Computed values

Within DFT-r2SCAN, Ca2PdPt2 [Immm] is found to have a plasma energy (a) of 4.0 eV, a plasma energy (b) of 3.9 eV and a plasma energy (c) of 2.8 eV.
Within DFT-r2SCAN, KAu5 [P6/mmm, no. 191] is found to have a plasma energy of 5.6 eV, a root mean square Fermi speed of 1.07 ×10⁶ m/s, a states of both spins at Fermi level of 0.22 per eV per atom, an electron phonon coupling lambda of 0.31, a transport electron phonon coupling of 0.29 and a phonon energy below which half of the transport coupling lies of 6.8 meV.
Mg2Ni3Al [R-3m, no. 166] was studied in DFT-r2SCAN, where its plasma energy equals 4.0 eV, its root mean square Fermi speed equals 0.49 ×10⁶ m/s, its states of both spins at Fermi level equals 0.33 per eV per atom, its electron phonon coupling lambda equals 0.13, its transport electron phonon coupling equals 0.13 and its phonon energy below which half of the transport coupling lies equals 22 meV.
Ti6Ni7Ga16 [Fm-3m, no. 225] was studied in DFT-r2SCAN, where its plasma energy equals 2.0 eV, its root mean square Fermi speed equals 0.25 ×10⁶ m/s, its states of both spins at Fermi level equals 0.32 per eV per atom, its electron phonon coupling lambda equals 0.33, its transport electron phonon coupling equals 0.32 and its phonon energy below which half of the transport coupling lies equals 11 meV.
TmIrSn [P-62m, no. 189] was studied in DFT-r2SCAN, where its plasma energy equals 3.7 eV, its root mean square Fermi speed equals 0.42 ×10⁶ m/s, its states of both spins at Fermi level equals 0.61 per eV per atom, its electron phonon coupling lambda equals 0.61, its transport electron phonon coupling equals 0.73 and its phonon energy below which half of the transport coupling lies equals 9.5 meV.
Within DFT-r2SCAN, PtAuAl4 [P4/mmm] is found to have a plasma energy of 7.7 eV, a root mean square Fermi speed of 1.09 ×10⁶ m/s, a states of both spins at Fermi level of 0.34 per eV per atom, an electron phonon coupling lambda of 0.39, a transport electron phonon coupling of 0.37 and a phonon energy below which half of the transport coupling lies of 26 meV.
SrAu2Si2 [I4/mmm, no. 139] was studied in PBEsol + spin-orbit coupling, where its plasma energy equals 5.4 eV, its root mean square Fermi speed equals 0.84 ×10⁶ m/s, its states of both spins at Fermi level equals 0.31 per eV per atom, its electron phonon coupling lambda equals 0.44, its transport electron phonon coupling equals 0.45 and its phonon energy below which half of the transport coupling lies equals 8.0 meV.
Within PBEsol + spin-orbit coupling, hexagonal PtSn is found to have a plasma energy of 7.0 eV, a root mean square Fermi speed of 1.01 ×10⁶ m/s, a states of both spins at Fermi level of 0.36 per eV per atom, an electron phonon coupling lambda of 0.37, a transport electron phonon coupling of 0.36 and a phonon energy below which half of the transport coupling lies of 8.5 meV.
Within DFT-r2SCAN, HfGeS [P4/nmm] is found to have a plasma energy of 3.1 eV, a root mean square Fermi speed of 0.69 ×10⁶ m/s, a coupling weighted logarithmic mean phonon energy of 20 meV, a coupling weighted root mean square phonon energy of 23 meV, a lambda times mean square phonon energy of 88 meV² and a phonon energy below which half of lambda lies of 19 meV.
Within DFT-r2SCAN, Nb3Te2 [I4/mmm, no. 139] is found to have a plasma energy (a) of 4.9 eV and a plasma energy (c) of 1.2 eV.
Within DFT-r2SCAN, Pt3In7 [Im-3m] is found to have a plasma energy of 4.7 eV, a root mean square Fermi speed of 0.92 ×10⁶ m/s, a coupling weighted logarithmic mean phonon energy of 10 meV, a coupling weighted root mean square phonon energy of 12 meV, a lambda times mean square phonon energy of 36 meV² and a phonon energy below which half of lambda lies of 10 meV.
TaCr2 [Fd-3m] was studied in DFT-r2SCAN, where its plasma energy equals 4.2 eV, its root mean square Fermi speed equals 0.32 ×10⁶ m/s, its states of both spins at Fermi level equals 0.91 per eV per atom, its electron phonon coupling lambda equals 0.77, its transport electron phonon coupling equals 0.74 and its phonon energy below which half of the transport coupling lies equals 22 meV.
Within PBEsol + spin-orbit coupling, Sc2SbSe [Pmmn] is found to have a plasma energy (a) of 2.8 eV, a plasma energy (b) of 3.7 eV and a plasma energy (c) of 3.2 eV.
Within DFT-r2SCAN, Ir2ZnAl [P4/mmm, no. 123] is found to have a plasma energy of 6.9 eV, a root mean square Fermi speed of 1.07 ×10⁶ m/s, a states of both spins at Fermi level of 0.22 per eV per atom, an electron phonon coupling lambda of 0.12, a transport electron phonon coupling of 0.12 and a phonon energy below which half of the transport coupling lies of 14 meV.
Within PBEsol + spin-orbit coupling, B19 MoIr is found to have a plasma energy (a) of 6.3 eV, a plasma energy (b) of 6.8 eV and a plasma energy (c) of 6.1 eV.
Within DFT-r2SCAN, Ba3Al5 [P6_3/mmc, no. 194] is found to have a plasma energy of 2.5 eV, a root mean square Fermi speed of 0.36 ×10⁶ m/s, a states of both spins at Fermi level of 0.52 per eV per atom, an electron phonon coupling lambda of 0.96, a transport electron phonon coupling of 0.91 and a phonon energy below which half of the transport coupling lies of 9.6 meV.